Computed values

crystal	symmetry	method	Fröhlich α (holes)	average ħω_LO [meV]
barium tungstate (BaWO4)	#14	r2SCAN meta-GGA	7.08	48